- ε-Ti2N (P42/mnm): r²SCAN α$_V$/3 at 100 K 1.7 ×10⁻⁶ K⁻¹, α$_V$/3 at 200 K 4.3 ×10⁻⁶ K⁻¹, α$_V$/3 at room temperature 5.7 ×10⁻⁶ K⁻¹, α$_V$/3 at 400 K 6.5 ×10⁻⁶ K⁻¹, α$_V$/3 at 500 K 6.9 ×10⁻⁶ K⁻¹, α$_V$/3 at 700 K 7.4 ×10⁻⁶ K⁻¹
- MgZnSn$_2$As$_4$ (I-4): r2SCAN+rVV10 α$_V$/3 at 1000 K 5.8 ×10⁻⁶ K⁻¹, α$_V$/3 at 1300 K 5.9 ×10⁻⁶ K⁻¹
- MgHgSi$_2$As$_4$ (I-4): r²SCAN α$_V$/3 at 100 K 2.2 ×10⁻⁶ K⁻¹, α$_V$/3 at 200 K 4.9 ×10⁻⁶ K⁻¹, α$_V$/3 at room temperature 6.0 ×10⁻⁶ K⁻¹, α$_V$/3 at 400 K 6.4 ×10⁻⁶ K⁻¹, α$_V$/3 at 500 K 6.6 ×10⁻⁶ K⁻¹, α$_V$/3 at 700 K 6.8 ×10⁻⁶ K⁻¹
- YRh4B4 (P42/nmc): r²SCAN α$_V$/3 at 1000 K 9.6 ×10⁻⁶ K⁻¹, α$_V$/3 at 1300 K 9.7 ×10⁻⁶ K⁻¹